First-principles data

Q: What does HSE06+D3 give for Cl in Cmce, no. 64?
A: The conventional cell volume is 252.2 Å³, the number of atoms in the cell is 8 and the volume per atom is 31.52 Å³.

Task: estimate the PBEsol result for NaS$_2$Ti in R$\bar{3}$m, no. 166.
Answer: conventional cell volume (hexagonal axes, Z = 3) 209.9 Å³

Q: What does PBE give for Li5Cl4Br in I4/mmm?
A: The conventional cell volume (20 atoms) is 364.3 Å³.

Q: What does r²SCAN+D3(BJ) give for Pt$_2$SSe$_3$SnTe$_2$ in Cm, no. 8?
A: The conventional cell volume (Z = 2) is 445.0 Å³ and the volume per atom is 24.72 Å³.

Q: What does SevenNet-0 (machine-learned potential) give for HfO$_6$SnSr$_2$ in I4/m, no. 87?
A: The conventional cell volume is 276.8 Å³, the number of formula units Z is 2 and the volume per atom is 13.84 Å³.

Task: estimate the r²SCAN result for Mg$_2$O$_3$Zr in P$\bar{4}$m2, no. 115.
Answer: conventional cell volume (Z = 12) 772.6 Å³ and volume per atom 10.73 Å³

Task: estimate the r²SCAN result for NaSi$_6$ in Cmcm, no. 63.
Answer: conventional cell volume (28 atoms) 532.9 Å³

Q: What does r²SCAN give for Al$_2$ScZr$_9$ in P4/mmm, no. 123?
A: The conventional cell volume (12 atoms) is 262.1 Å³.

Q: What does PBE give for 3R-CS$_2$Ta$_2$?
A: The conventional cell volume (hexagonal axes, Z = 3) is 269.2 Å³.

Task: estimate the r²SCAN+rVV10 result for BO$_6$Sb$_3$ in R3, no. 146.
Answer: conventional cell volume (hexagonal axes) 490.8 Å³ and number of formula units Z 3

Q: What does PBEsol give for BaF$_6$Pb in R$\bar{3}$, no. 148?
A: The conventional cell volume (hexagonal axes) is 360.2 Å³ and the number of atoms in the cell is 24.

Q: What does PBEsol give for AsIn$_4$PSb$_2$ in Cm, no. 8?
A: The conventional cell volume is 490.0 Å³ and the number of formula units Z is 2.

Task: estimate the r²SCAN result for AsLi$_3$ in P6$_3$/mmc, no. 194.
Answer: conventional cell volume 126.8 Å³ and number of atoms in the cell 8

Task: estimate the AM05 result for beta-N$_3$Na.
Answer: conventional cell volume (hexagonal axes, 12 atoms) 184.8 Å³

Q: What does PBEsol give for BaBiNaO$_6$Zr in F$\bar{4}$3m, no. 216?
A: The conventional cell volume (40 atoms) is 575.8 Å³ and the volume per atom is 14.39 Å³.

Q: What does r²SCAN+rVV10 give for Ge$_3$PbSe$_4$ in R3m, no. 160?
A: The conventional cell volume (hexagonal axes) is 613.9 Å³ and the number of formula units Z is 3.

Task: estimate the PBE+D3 result for α-CdSO4 in Pmn21.
Answer: conventional cell volume 150.4 Å³ and number of atoms in the cell 12

Q: What does mBEEF give for AlAsGa$_2$N$_2$ in Imm2, no. 44?
A: The conventional cell volume (Z = 2) is 172.0 Å³.

Q: What does PBEsol give for TiNb2MoO6 in R3?
A: The conventional cell volume (hexagonal axes, 30 atoms) is 327.6 Å³.

Task: estimate the r²SCAN result for B$_2$Be$_3$Mo$_2$ in C2/m, no. 12.
Answer: conventional cell volume 130.6 Å³ and number of atoms in the cell 14

Task: estimate the r²SCAN+rVV10 result for I$_8$KSn$_2$ in C2/m, no. 12.
Answer: conventional cell volume (Z = 2) 1038 Å³

Task: estimate the vdW-DF result for PdTi$_2$Zn in P4/mmm, no. 123.
Answer: conventional cell volume (4 atoms) 65.25 Å³

Task: estimate the vdW-DF3-opt1 result for BO$_4$Ta in F$\bar{4}$3m, no. 216.
Answer: conventional cell volume (Z = 4) 442.7 Å³ and volume per atom 18.44 Å³

Q: What does SevenNet-l3i5 (machine-learned potential) give for BiO$_4$Sb in I4$_1$/a, no. 88?
A: The conventional cell volume is 336.5 Å³ and the number of formula units Z is 4.